Computed values

formula	space group	theory	remark	result
Fr3CrO4F	I4/mcm, No. 140	DFT (r2SCAN)	-	total spin moment 0.00 μB/formula unit
AgMnF3	Pm-3m, No. 221	DFT-PBEsol	not the ground state	total spin moment per formula unit 0.00 μB
BaMnAs	P4/nmm, No. 129	LDA (VWN)	other calculations of this phase find no net moment	magnetic moment 1.86 μB/formula unit
MnCu2	Immm, No. 71	DFT-PBEsol	another spin order may be lower	net magnetic moment 3.67 μB/formula unit
NiPtPdCu	F-43m, No. 216	TASK	another spin order may be lower	magnetic moment 1.46 μB per formula unit
Ac2FeN3	Immm, No. 71	DFT (r2SCAN)	-	magnetic moment 0.00 μB per formula unit
Ag2CdSiTeSe3	P1, No. 1	r2SCAN+rVV10	-	magnetic moment per formula unit 0.00 μB
RbCuSb2Se3S	Cmcm, No. 63	r2SCAN+rVV10	-	net magnetic moment 0.00 μB/formula unit
MoAlB MAB phase	Cmcm	r2SCAN+rVV10	-	total spin moment 0.00 μB/formula unit
Mn2Cu3Al	R-3m, No. 166	DFT (r2SCAN)	-	net moment 0.00 μB/formula unit
Ni(NH3)2C2O4	C2/m, No. 12	r2SCAN+rVV10	-	magnetic moment 0.00 μB/formula unit
BaLaTiN3	C2/c, No. 15	DFT (r2SCAN)	-	net magnetic moment 0.00 μB/formula unit
Na2MnF4	I4/mmm, No. 139	r2SCAN+rVV10	-	magnetic moment 0.00 μB/formula unit
Cd2Hf7O16	R-3, No. 148	DFT (r2SCAN)	-	magnetic moment 0.00 μB per formula unit
TlCdCrBr6	P312	DFT (r2SCAN)	another spin order may be lower	magnetic moment 3.00 μB/formula unit
PdGeO4	P2/m, No. 10	DFT (r2SCAN)	-	magnetic moment 0.00 μB per formula unit
Na2Zn2AsP	P-6m2	DFT (r2SCAN)	-	net moment per formula unit 0.00 μB
Ba3IrN3	P63/m	DFT (r2SCAN)	-	net magnetisation per formula unit 0.00 μ_B
Ca2Fe2P2CN	Imma, No. 74	rev-vdW-DF2	another spin order may be lower	net magnetic moment 2.03 μB/formula unit
olivine lithium iron(II) phosphate	-	HSE06+D3	D3 may have made this false; in its own antiferromagnetic order	total moment μ_tot 0.00 μB per formula unit
Ti3Ta2Al12Si3	I4/mmm, No. 139	DFT-PBE	-	total magnetic moment 0.00 μB per formula unit
HfFe3	P63/mmc	DFT (r2SCAN)	-	total spin moment 6.09 μB per formula unit
HfVMo	Imma, No. 74	DFT (r2SCAN)	-	magnetic moment 0.00 μB per formula unit
Sn2SeBr2	R-3m	r2SCAN+rVV10	-	magnetic moment 0.00 μB per formula unit
Fr2LiEuCl6	Fm-3m, No. 225	r2SCAN+rVV10	-	total magnetic moment 6.0 μB/formula unit
Sb2Si2Te5	P-3m1, No. 164	r2SCAN+D4	-	total spin moment 0.00 μB per formula unit
paramelaconite (Cu4O3)	-	hybrid DFT (HSE06)	in its own antiferromagnetic order	magnetic moment 0.00 μB per formula unit
Mg2Pt9Ir	P4/mmm, No. 123	TM	doubtful	total magnetic moment 0.00 μB/formula unit
Ra2YReO6	Fm-3m, No. 225	DFT (r2SCAN)	-	magnetic moment 0.00 μB/formula unit
Y4AgZn3	R-3m, No. 166	r2SCAN+rVV10	-	total spin moment 0.00 μB per formula unit
RuB2S3	P6322	DFT (r2SCAN)	-	total spin moment 0.00 μB/formula unit
Pd2CoIn	P4/mmm	MS1	another spin order may be lower	magnetic moment 1.92 μB per formula unit